{"compound": "Lu2Ge2O7", "space_group": "P-1", "system": "Lu vacancy, site 2i at 0.23 0.45 0.24", "method": "DFT-HSE06", "remark": "further charges may be stable", "transition level above valence band (+3/+2) [eV]": 0.34, "transition level below conduction band (+3/+2) [eV]": 4.96, "transition level above valence band (+2/+1) [eV]": 0.84, "transition level below conduction band (+2/+1) [eV]": 4.46, "transition level above valence band (+1/0) [eV]": 1.25, "transition level below conduction band (+1/0) [eV]": 4.06}
{"compound": "YNiP2", "space_group": "I-4m2", "method": "DFT-r2SCAN", "energy of formation [eV per atom]": -1.2}
{"compound": "Cs2KCu2Br7", "space_group": "#139", "method": "DFT-HSE06", "calculated band gap [eV]": 0.0}
{"compound": "HfTe3(001)/SrGd2O4(001) interface", "method": "r2SCAN+rVV10", "remark": "this method failed a lab check: work of separation", "work of separation [J/m²]": 0.51}
{"compound": "SnF3(100)/Cu3TaTe4(100) interface", "method": "r2SCAN+rVV10", "work of separation [J/m²]": 0.391, "shortest distance across [Å]": 2.10, "interface dipole [eV]": 0.309}
{"compound": "BaRu4Sn6", "space_group": "#121", "method": "DFT-r2SCAN", "resistivity times mean free path along worst axis [×10⁻¹⁶ Ω m²]": 92.1}
{"compound": "MgZnSSe", "space_group": "R3m", "system": "+3% biaxial strain in the (10-10) plane", "method": "r2SCAN+D3(BJ)", "calculated smallest direct gap [eV]": 1.905}
{"compound": "Zn2GaAl6", "space_group": "C2/m", "method": "DFT-r2SCAN", "states at the Fermi level [per eV per atom]": 0.36}
{"compound": "Ti4NbIn3", "space_group": "#139", "method": "DFT-r2SCAN", "net moment [μB per atom]": 0.0}
{"compound": "CrMo2Te2Se4", "space_group": "#7", "method": "r2SCAN+rVV10", "field gradient Vzz (Cr) [×10²¹ V/m²]": -1.81, "field gradient's asymmetry (Cr)": 0.38, "quadrupole coupling size (Cr) [MHz]": 6.58, "highest NQR line (Cr) [MHz]": 3.37}
{"compound": "YScGe2O7", "space_group": "#5", "method": "DFT-r2SCAN", "strongest Raman line [cm-1]": 829, "strongest Raman line percent of area": 18, "strongest Raman line efficiency [×10⁻⁹ per cm per sr]": 54, "total Raman efficiency [×10⁻⁹ per cm per sr]": 310, "mean electronic permittivity": 3.47}
{"compound": "SrOs2O6", "space_group": "#162", "method": "DFT-HSE06", "volume [Å³ per atom]": 14}
{"compound": "(10-10) MoBiF6 surface", "space_group": "#148", "system": "4.9 Å film", "method": "DFT-r2SCAN", "mean distance to the nearest neighbour [Å]": 2.067, "distance between the film's outermost nuclei [Å]": 4.175, "shortest distance between two atoms [Å]": 2.010}
{"compound": "Na2LaBiTeS3", "space_group": "#6", "system": "+1% uniaxial strain along [001]", "method": "DFT-r2SCAN", "remark": "without LO-TO splitting", "top optical phonon [cm⁻¹]": 246}
{"compound": "CaTaO3", "space_group": "#127", "method": "DFT-HSE06", "calculated band gap [eV]": 0.0}
{"compound": "Ta2Pd9Au", "space_group": "#123", "method": "DFT-r2SCAN", "plasma frequency [eV]": 2.94, "rms Fermi velocity [×10⁵ m/s]": 5.19, "resistivity times mean free path [×10⁻¹⁶ Ω m²]": 32.1, "lowest plasma frequency [eV]": 1.83, "highest plasma frequency [eV]": 3.36, "resistivity times mean free path along best axis [×10⁻¹⁶ Ω m²]": 24.8}